First-principles data

According to PET-MAD-S 1.6 (machine-learned potential), Sr2GeO4 [I4/mmm] (biaxially strained by +0.5% in the (001) plane) has a mean lattice thermal conductivity at 300 K of 8.751 W/(m K), a lattice thermal conductivity across the c axis at 300 K of 9.412 W/(m K), a lattice thermal conductivity along the c axis at 300 K of 7.429 W/(m K) and a mean lattice thermal conductivity at 300 K with a single isotope of each element of 8.804 W/(m K).